VSbO2Cl in P21/m by HSE -> calculated energy gap 2.2 eV
Ge1 Hf2 Pb1 Te2 in P6$_3$/mmc, no. 194 by r²SCAN+rVV10 -> calculated energy gap 0.0 eV
Re2Ag in Fmmm by WC -> calculated energy gap 0.0 eV
F6 Ir1 K1 Rb2 in Fm$\bar{3}$m, no. 225 by r²SCAN -> calculated energy gap 3.1 eV
Ir2 Pt1, (010) film, ~12 Å thick, outermost Ir replaced by Rh by HSEsol -> calculated energy gap 0.0 eV
Ag2ZnTiS3Te in Cm by MN15 -> calculated energy gap 2.9 eV
copper(II) tetrachlorogallate in P2$_1$/c, no. 14 by HSE -> calculated energy gap 3.0 eV
B19 TiPd in Pmma, -0.5% uniaxial strain along [001] by HSE -> calculated energy gap 0.0 eV